## TaW3B4 (Pmm2)
RPBE results
remark: −1.16 eV and −1.46 eV on other faces
E_ads(N) from RPBE: -0.95 eV

## Rb2MnCu2Te4, film, in (110) orientation,, about 8 Å thick (on the ordered crystal's own axes), with S for the outermost Te
PBEsol+DMFT results
computed band gap: 0.00 eV

## Y3NiAlS7 (P63)
r2SCAN results
volume per atom: 20.4 Å^3/atom

## AgCuNi2F8 (Cmmm)
r²SCAN+U results
remark: has imaginary modes; may be too low, without LO-TO splitting
maximum phonon frequency: 516 cm-1

## MgPtTe (F-43m)
r2SCAN results
ε_2 at 3 eV excluding the intraband (Drude) term: 10
ε_2 at 5 eV excluding the intraband (Drude) term: 12

## Sr2TiO4 (P21/c), free holes
HSE06 + spin-orbit coupling results
remark: The holes are so heavy that they may hop rather than move in bands, which the calculation assumes
Seebeck coefficient α for a doping density of 1e+18/cm³ at 300 K: 703 μV/K
Seebeck coefficient α for a doping density of 1e+19/cm³ at 300 K: 505 μV/K
Seebeck coefficient α for a doping density of 1e+20/cm³ at 300 K: 309 μV/K
Seebeck coefficient α for a doping density of 1e+21/cm³ at 300 K: 128 μV/K

## half-Heusler ZrPtSn, (100) facet, Pt-terminated, with ZrSn beneath
r2SCAN results
WF: 4.23 eV

## HfSiS (001)/GeSe (001) stack
r²SCAN+rVV10 results
remark: this method failed a lab check: work of separation
work of separation: 0.337 J/m²

## wurtzite GaN, magnesium at the gallium position adjacent to phosphorus at the nitrogen position
HSE06 results
remark: Mg_Ga–P_N can rearrange into a lower defect
metastable (+2/+1) double donor level above the valence band: 0.46 eV
metastable (+2/+1) double donor level below the conduction band: 2.74 eV
metastable (+1/0) donor level above the valence band: 0.15 eV
metastable donor ionization energy (+1/0): 3.05 eV

## Fm-3m Th(111) on R-3c LaAlO3(0001)
r²SCAN+rVV10 with HSE06 band edges results
remark: this method failed a lab check: a barrier's change between two metals on one substrate
n-type SBH: 0.66 eV
p-type SBH: 4.58 eV

## Cs2TlLuF6 (Fm-3m)
r2SCAN results
V_zz(Cs): 0.00 ×10²¹ V/m²
V_zz(Tl): 0.00 ×10²¹ V/m²
V_zz(Lu): 0.00 ×10²¹ V/m²
V_zz(F): 1.39 ×10²¹ V/m²
EFG asymmetry parameter η at the F site: 0.00

## MoFePtNi, film, in (100) orientation,, about 7 Å thick, with Cr for the outermost Fe
optPBE-vdW results
density of states N(E) averaged over approximately E_F ± 0.2 eV: 1.072 states/eV per atom
spin polarization around the Fermi energy: -2.45 %
maximum site-projected spin moment: 3.066 μB

## RbTl(H2PO4)2 (P21)
r2SCAN results
computed direct gap E_g,dir with spin-orbit coupling included: 4.66 eV

## Li2MnAlO4 (P21/c)
r²SCAN+U results
V_zz(Mn): 6.82 ×10²¹ V/m²
EFG asymmetry parameter η at the Mn site: 0.21
Mn quadrupolar coupling constant C_Q (absolute value): 54.4 MHz
frequency of the uppermost Mn NQR line: 16.2 MHz
V_zz(Al): -1.78 ×10²¹ V/m²
EFG asymmetry parameter η at the Al site: 0.60

## a-Si-Bi-Pb-O (cation ratio Si:Bi:Pb = 39:33:28)
r²SCAN+rVV10 results
remark: a learned potential made the glass
harmonic vibrational heat capacity per unit mass at 500 K: 0.341 kJ/(kg K)
harmonic vibrational heat capacity per unit mass at 600 K: 0.354 kJ/(kg K)

## Na3Mg2SbS6 (C2/m)
r²SCAN shifted to the HSE06 gap results
computed excess of the optical onset over the energy gap: 0.24 eV
photon energy at which the direct absorption coefficient reaches 10 μm⁻¹: 2.51 eV
absorption coefficient at 589 nm from direct transitions: 0.00 per μm
ideal solar cell efficiency for a 0.5 μm thick absorber with direct absorption only: 15.3 %

## YScOSe2 (P4/nmm), at 600 K
r2SCAN results
50% thermal conductivity accumulation frequency: 85 cm-1
90% thermal conductivity accumulation frequency: 423 cm-1

## CsPuO2(CO3) (P63/mmc)
r2SCAN results
electron mass m* in the basal (ab) plane: 6.6 m_e

## VCo3Pd2 (P-62m), (10-10) surface
r2SCAN results
surface energy σ: 1.94 J/m²

## pyrite-type SnO2 (Pa-3), at 300 K
r2SCAN results
50% thermal conductivity accumulation frequency: 89 cm-1
90% thermal conductivity accumulation frequency: 216 cm-1

## NiMnTeS (R3m)
r²SCAN+rVV10 results
elastic constant C11: 79.8 GPa
elastic constant C12: 58.7 GPa
elastic constant C13: 15.3 GPa
elastic constant C33: 40.2 GPa
elastic constant C44: 7.7 GPa
elastic constant C14: -3.4 GPa

## ordered Hf0.5Zr0.5O2 (Cmmm), tantalum at the zirconium position
HSE06 results
ZPL energy for hole capture by the 0 charge state: 4.42 eV
Franck–Condon shift for hole capture at charge 0: 1.17 eV
⟨ħω⟩ (h⁺ capture, initial q = 0): 81 meV
Huang–Rhys factor S (lower bound, hole capture, q = 0): 14.4
classical barrier for nonradiative hole capture in charge state 0: 2.25 eV
luminescence band maximum for radiative capture of a hole by the defect with charge 0: 3.24 eV

## Cs3Al2Sb3 (P21/m), vacancy on the cesium sublattice, site 2e at 0.35 0.25 0.94
r²SCAN+rVV10 with HSE06 band edges results
acceptor ionization energy (0/-1): 0.09 eV
(0/-1) acceptor level below the conduction band: 1.17 eV

## Hf2TiPd2Cu2As4 (Pm)
r2SCAN results
formation energy per atom: -0.66 eV/atom